We ran r2SCAN+rVV10 with HSE06 band edges on F on S's site in DyPSe3S [P-1] (in the growth that favours it most) and found that its formation energy E_f of the defect with charge +1 for a Fermi level at the top of the valence band is 0.78 eV, its formation energy E_f of the defect with charge 0 for a Fermi level at the top of the valence band is 1.49 eV and its formation energy E_f of the defect with charge -1 for a Fermi level at the top of the valence band is 2.62 eV.
We ran r2SCAN with HSE06 band edges on a H interstitial defect in monoclinic MgNa4O6Te [C2, no. 5] (at the allowed chemical potentials that minimize its formation energy) and found that its formation energy E_f of the defect with charge +1 for a Fermi level at the top of the valence band is -1.66 eV, its formation energy E_f of the defect with charge 0 for a Fermi level at the top of the valence band is 1.93 eV and its formation energy E_f of the defect with charge -1 for a Fermi level at the top of the valence band is 5.72 eV.
When C on O's site in YCo3O6 [C2/m] (site 4i at 0.23 0 0.69, in equilibrium with the phases into which the crystal would decompose) is calculated with r2SCAN with HSE06 band edges, the formation energy E_f of the defect with charge -2 for a Fermi level at the top of the valence band is 14.68 eV.
When a Cr vacancy defect in orthorhombic CrO3 [Ama2, no. 40] (chemical potentials set by the host's decomposition products) is calculated with r2SCAN+rVV10 with HSE06 band edges, the formation energy E_f of the defect with charge +1 for a Fermi level at the top of the valence band is 1.08 eV, the formation energy E_f of the defect with charge 0 for a Fermi level at the top of the valence band is 2.25 eV, the formation energy E_f of the defect with charge -1 for a Fermi level at the top of the valence band is 4.50 eV and the formation energy E_f of the defect with charge -2 for a Fermi level at the top of the valence band is 7.27 eV.
We ran r2SCAN with HSE06 band edges on Al on the Mg site in rhombohedral CdMgO2 [R-3m, no. 166] (at the allowed chemical potentials that minimize its formation energy) and found that its formation energy E_f of the defect with charge +1 for a Fermi level at the top of the valence band is -2.04 eV and its formation energy E_f of the defect with charge 0 for a Fermi level at the top of the valence band is 0.87 eV.
We ran r2SCAN with HSE06 band edges on a Ce vacancy defect in triclinic CeHf3O8 [P-1, no. 2] (at the allowed chemical potentials that minimize its formation energy) and found that its formation energy E_f of the defect with charge -3 for a Fermi level at the top of the valence band is 11.30 eV and its formation energy E_f of the defect with charge -4 for a Fermi level at the top of the valence band is 13.13 eV.
When an O vacancy defect in double perovskite La2MgO6Ti (4e (0.33, 0.22, 0.04), under optimal growth conditions for forming this defect) is calculated with r2SCAN with HSE06 band edges (remark: further charges may be stable), the formation energy E_f of the defect with charge +2 for a Fermi level at the top of the valence band is -6.39 eV, the formation energy E_f of the defect with charge +1 for a Fermi level at the top of the valence band is -3.03 eV and the formation energy E_f of the defect with charge 0 for a Fermi level at the top of the valence band is 0.97 eV.
We ran r2SCAN with HSE06 band edges on a Se vacancy defect in monoclinic Sc2Se3 [C2/m, no. 12] (Wyckoff 4i, x = 0.26, y = 0, z = 0.75, growth conditions giving the defect its lowest formation energy) (remark: further charges may be stable) and found that its formation energy E_f of the defect with charge +2 for a Fermi level at the top of the valence band is -0.54 eV, its formation energy E_f of the defect with charge +1 for a Fermi level at the top of the valence band is 0.81 eV and its formation energy E_f of the defect with charge 0 for a Fermi level at the top of the valence band is 2.20 eV.
When O vacancy in wurtzite ZnO [P63mc] (in the growth that favours it most) is calculated with r2SCAN with HSE06 band edges (remark: further charges may be stable), the formation energy E_f of the defect with charge +2 for a Fermi level at the top of the valence band is -2.23 eV, the formation energy E_f of the defect with charge +1 for a Fermi level at the top of the valence band is -0.45 eV and the formation energy E_f of the defect with charge 0 for a Fermi level at the top of the valence band is 0.77 eV.
When a Cu vacancy defect in tetragonal Cu2MgO4 [I41/a, no. 88] (chemical potentials set by the host's decomposition products) is calculated with r2SCAN with HSE06 band edges (remark: further charges may be stable), the formation energy E_f of the defect with charge +3 for a Fermi level at the top of the valence band is -0.58 eV, the formation energy E_f of the defect with charge +2 for a Fermi level at the top of the valence band is -0.32 eV, the formation energy E_f of the defect with charge +1 for a Fermi level at the top of the valence band is 0.95 eV, the formation energy E_f of the defect with charge 0 for a Fermi level at the top of the valence band is 2.81 eV, the formation energy E_f of the defect with charge -1 for a Fermi level at the top of the valence band is 4.66 eV and the formation energy E_f of the defect with charge -2 for a Fermi level at the top of the valence band is 7.18 eV.
When Sn on Zn's site in BaZnSnS4 [Fdd2] (site 16b at 0.11 0.12 0.75, in the growth that favours it most) is calculated with r2SCAN+rVV10 with HSE06 band edges (remark: further charges may be stable), the formation energy E_f of the defect with charge +2 for a Fermi level at the top of the valence band is -2.16 eV, the formation energy E_f of the defect with charge +1 for a Fermi level at the top of the valence band is -0.68 eV and the formation energy E_f of the defect with charge 0 for a Fermi level at the top of the valence band is 0.91 eV.
We ran r2SCAN+rVV10 with HSE06 band edges on a Rb vacancy defect in hexagonal Rb3Sb (defect at 4f (1/3, 2/3, 0.58), optimal synthesis conditions for its formation) (remark: further charges may be stable) and found that its formation energy E_f of the defect with charge 0 for a Fermi level at the top of the valence band is 0.65 eV and its formation energy E_f of the defect with charge -1 for a Fermi level at the top of the valence band is 1.08 eV.
We ran r2SCAN with HSE06 band edges on an O vacancy defect in monoclinic As2O9Zn4 [P21/c, no. 14] (4e (0.49, 0.17, 0.01), under optimal growth conditions for forming this defect) (remark: further charges may be stable) and found that its formation energy E_f of the defect with charge +2 for a Fermi level at the top of the valence band is -3.07 eV, its formation energy E_f of the defect with charge +1 for a Fermi level at the top of the valence band is 0.04 eV and its formation energy E_f of the defect with charge 0 for a Fermi level at the top of the valence band is 2.24 eV.
When I on the Te site in orthorhombic Ca2SrTe3 [Immm, no. 71] (Wyckoff 4j, (x, y, z) = (0.5, 0, 0.17), defect E_f minimized over growth conditions) is calculated with r2SCAN+rVV10 with HSE06 band edges (remark: further charges may be stable), the formation energy E_f of the defect with charge +1 for a Fermi level at the top of the valence band is -2.19 eV and the formation energy E_f of the defect with charge 0 for a Fermi level at the top of the valence band is 0.10 eV.
We ran r2SCAN+rVV10 with HSE06 band edges on N on S's site in Cd4Te3S [Pmn21] (in the growth that favours it most) and found that its formation energy E_f of the defect with charge 0 for a Fermi level at the top of the valence band is 3.25 eV and its formation energy E_f of the defect with charge -1 for a Fermi level at the top of the valence band is 3.33 eV.
When interstitial Cu in 2H-AlCuO2 [P63/mmc, no. 194] (at the allowed chemical potentials that minimize its formation energy) is calculated with r2SCAN with HSE06 band edges, the formation energy E_f of the defect with charge +1 for a Fermi level at the top of the valence band is 1.93 eV.
When F on the S site in 2H-MoSSe (at the allowed chemical potentials that minimize its formation energy) is calculated with r2SCAN+rVV10 with HSE06 band edges, the formation energy E_f of the defect with charge +1 for a Fermi level at the top of the valence band is 0.82 eV, the formation energy E_f of the defect with charge 0 for a Fermi level at the top of the valence band is 1.47 eV and the formation energy E_f of the defect with charge -1 for a Fermi level at the top of the valence band is 2.86 eV.
We ran r2SCAN with HSE06 band edges on a Sr vacancy defect in orthorhombic CaSiSr [Pnma, no. 62] (at the allowed chemical potentials that minimize its formation energy) (remark: further charges may be stable) and found that its formation energy E_f of the defect with charge +2 for a Fermi level at the top of the valence band is 2.57 eV, its formation energy E_f of the defect with charge +1 for a Fermi level at the top of the valence band is 2.82 eV and its formation energy E_f of the defect with charge -2 for a Fermi level at the top of the valence band is 2.85 eV.
We ran r2SCAN+rVV10 with HSE06 band edges on O on the Cl site in tetragonal AuCl [I41/amd, no. 141] (chemical potentials set by the host's decomposition products) and found that its formation energy E_f of the defect with charge +1 for a Fermi level at the top of the valence band is 2.66 eV, its formation energy E_f of the defect with charge 0 for a Fermi level at the top of the valence band is 1.84 eV and its formation energy E_f of the defect with charge -1 for a Fermi level at the top of the valence band is 2.75 eV.
We ran r2SCAN with HSE06 band edges on a Ba vacancy defect in trigonal BaCu2GeS4 [P3121, no. 152] (at the allowed chemical potentials that minimize its formation energy) (remark: further charges may be stable) and found that its formation energy E_f of the defect with charge -2 for a Fermi level at the top of the valence band is 3.45 eV.
We ran r2SCAN with HSE06 band edges on interstitial O in monoclinic Ge2HfO6 [C2/c, no. 15] (at the allowed chemical potentials that minimize its formation energy) (remark: further charges may be stable) and found that its formation energy E_f of the defect with charge +2 for a Fermi level at the top of the valence band is -0.23 eV, its formation energy E_f of the defect with charge +1 for a Fermi level at the top of the valence band is 1.25 eV, its formation energy E_f of the defect with charge 0 for a Fermi level at the top of the valence band is 2.80 eV, its formation energy E_f of the defect with charge -1 for a Fermi level at the top of the valence band is 6.04 eV and its formation energy E_f of the defect with charge -2 for a Fermi level at the top of the valence band is 9.27 eV.
When Ga on Ge's site in GeAs2O4 [P21/c] (in the growth that favours it most) is calculated with r2SCAN with HSE06 band edges, the formation energy E_f of the defect with charge +1 for a Fermi level at the top of the valence band is -0.58 eV, the formation energy E_f of the defect with charge 0 for a Fermi level at the top of the valence band is 0.96 eV and the formation energy E_f of the defect with charge -1 for a Fermi level at the top of the valence band is 2.69 eV.
We ran r2SCAN+rVV10 with HSE06 band edges on a B-on-N antisite in h-BN [P63/mmc, no. 194] (at the allowed chemical potentials that minimize its formation energy) and found that its formation energy E_f of the defect with charge +1 for a Fermi level at the top of the valence band is 3.37 eV, its formation energy E_f of the defect with charge 0 for a Fermi level at the top of the valence band is 4.65 eV, its formation energy E_f of the defect with charge -1 for a Fermi level at the top of the valence band is 7.92 eV and its formation energy E_f of the defect with charge -2 for a Fermi level at the top of the valence band is 12.33 eV.
When F on the O site in monoclinic As2O8SrZn2 [P21/c, no. 14] (4e (0.42, 0.21, 0.57), under optimal growth conditions for forming this defect) is calculated with r2SCAN with HSE06 band edges, the formation energy E_f of the defect with charge +1 for a Fermi level at the top of the valence band is -1.57 eV, the formation energy E_f of the defect with charge 0 for a Fermi level at the top of the valence band is 1.99 eV and the formation energy E_f of the defect with charge -1 for a Fermi level at the top of the valence band is 4.95 eV.